First-principles data

1. MgNbZn2 [P4/mmm]: PBEsol unit cell volume (4 atoms) 63.82 Å³, volume per atom 15.95 Å³
2. SrSnS2 [P4/mmm]: HSEsol unit cell volume (4 atoms) 101.0 Å³, volume per atom 25.26 Å³
3. MgC2 [I4/mmm]: PET-MAD-S 1.6 (machine-learned potential) unit cell volume 74.63 Å³, number of formula units Z 2, volume per atom 12.44 Å³
4. BaSrTiRuO6 [F-43m]: AM05 unit cell volume (40 atoms) 489.2 Å³, volume per atom 12.23 Å³